When InAl2As2Bi in P3m1 is calculated with SevenNet-0 (machine-learned potential), the volume of the conventional unit cell is 172.2 Å³, the number of atoms in the cell is 6 and the volume per atom is 28.69 Å³.

We ran r²SCANh on Cu16Zn7PdSi8Te16S16 in P2 and found that its volume of the conventional unit cell is 1401 Å³, its number of atoms in the cell is 64 and its volume per atom is 21.89 Å³.

We ran rev-vdW-DF2 on WTaSeTe3 in P3m1 and found that its volume of the conventional unit cell is 149.5 Å³ and its number of formula units Z is 1.

We ran r²SCAN+rVV10 on SrHgNpBr6 in P312 and found that its volume of the conventional unit cell (9 atoms) is 354.7 Å³.

When PbSn2Po2Te in I4/mmm is calculated with r²SCAN+rVV10, the volume of the conventional unit cell is 407.0 Å³ and the number of formula units Z is 2.

When Hf3ScN4 in Pm-3m is calculated with GGA-PBEsol, the volume of the conventional unit cell is 90.64 Å³ and the number of atoms in the cell is 8.

When HgGeBi2 in I-42d is calculated with MACE-MPA-0 (machine-learned potential), the volume of the conventional unit cell (16 atoms) is 585.0 Å³.

When Cs4CdSc2Cl12 in R-3m is calculated with r²SCAN, the volume of the conventional unit cell (hexagonal axes, Z = 3) is 1704 Å³.

We ran r²SCAN+rVV10 on LiPaO3 in C2221 and found that its volume of the conventional unit cell is 228.0 Å³ and its number of formula units Z is 4.

When CaSF in I4/mmm is calculated with r²SCAN, the volume of the conventional unit cell (Z = 4) is 212.0 Å³.

We ran r²SCAN on RbK2AmV2O8 in P-3m1 and found that its volume of the conventional unit cell is 242.2 Å³ and its number of formula units Z is 1.

We ran r²SCAN+rVV10 on Li2TiCl6 in P-31m and found that its volume of the conventional unit cell (Z = 1) is 189.2 Å³ and its volume per atom is 21.02 Å³.

We ran HISS on Zr3Pd2PtIn3 in P-62m and found that its volume of the conventional unit cell (Z = 1) is 174.1 Å³.

We ran r²SCAN on AlNbO4 in I41md and found that its volume of the conventional unit cell is 247.4 Å³ and its number of formula units Z is 4.

We ran GGA-PBE on ZrGeSiO6 in P2 and found that its volume of the conventional unit cell (9 atoms) is 167.4 Å³.

When Sc3Al2N5 in R-3m is calculated with GGA-PBE, the volume of the conventional unit cell (hexagonal axes) is 309.4 Å³ and the number of formula units Z is 3.

We ran GGA-PBEsol on wurtzite AlSb in P63mc and found that its volume of the conventional unit cell (Z = 2) is 116.6 Å³ and its volume per atom is 29.16 Å³.

When CdHg4S5 in Imm2 is calculated with r²SCAN, the volume of the conventional unit cell is 518.1 Å³ and the number of formula units Z is 2.

We ran PET-OMat-S+D3(BJ) (machine-learned potential) on Cu3TaTe3Se in R3m and found that its volume of the conventional unit cell (hexagonal axes, 24 atoms) is 571.5 Å³.

When ordered In0.5Ga0.5Se in P-6m2 is calculated with DFT-LDA, the volume of the conventional unit cell is 204.6 Å³ and the number of atoms in the cell is 8.

We ran rigid-ion Morse (force field) on ZnSc2O4 in Fd-3m and found that its volume of the conventional unit cell is 663.4 Å³ and its number of formula units Z is 8.

When Rb2CsRhF6 in Fm-3m is calculated with HSE, the volume of the conventional unit cell is 845.3 Å³, the number of formula units Z is 4 and the volume per atom is 21.13 Å³.

We ran MACE-MPA-0 (machine-learned potential) on AgAlSe2 in R-3m and found that its volume of the conventional unit cell (hexagonal axes) is 245.5 Å³ and its number of formula units Z is 3.

When Sn4GeSe10 in C2/m is calculated with HSE06+D3, the volume of the conventional unit cell is 779.1 Å³, the number of formula units Z is 2 and the volume per atom is 25.97 Å³.

When K3Ta7O19 in P63/m is calculated with r²SCAN+rVV10, the volume of the conventional unit cell (58 atoms) is 713.4 Å³.

We ran r²SCAN+U on Mn4Al5Cr3O16 in P2 and found that its volume of the conventional unit cell (Z = 1) is 285.3 Å³ and its volume per atom is 10.19 Å³.

When Ti5Cu8Ga3 in Pm-3m is calculated with GGA-PBEsol, the volume of the conventional unit cell is 213.8 Å³ and the number of formula units Z is 1.

We ran GGA-PBEsol on Li2AlSb in F-43m and found that its volume of the conventional unit cell (Z = 4) is 319.2 Å³ and its volume per atom is 19.95 Å³.

We ran DFT-LDA on ordered PbSe0.5Te0.5 in R-3m and found that its volume of the conventional unit cell (hexagonal axes) is 353.7 Å³ and its number of atoms in the cell is 12.

We ran r²SCAN on YZr3 in Cmcm and found that its volume of the conventional unit cell is 405.1 Å³ and its number of atoms in the cell is 16.

We ran r²SCANh on TaCr11Si24 in F222 and found that its volume of the conventional unit cell is 1688 Å³ and its number of atoms in the cell is 144.

We ran GAM on YHfGe in P4/nmm and found that its volume of the conventional unit cell (Z = 2) is 138.3 Å³.